Computed values

Calculations on Zr3ScS [Pm-3m] with MS-PBEl yield a unit cell volume of 116.1 Å³, a number of atoms in the cell of 5 and a volume per atom of 23.22 Å³.